Calculated properties

Task: estimate the r2SCAN with independent particles and r2SCAN's gap, at 589 nm result for Tl2Bi2MgTe5 (space group No. 156) (gap: own, wavelength: 589, thickness: 500).
Answer: refractive index at 589 nm 6.09 and birefringence at 589 nm 0.307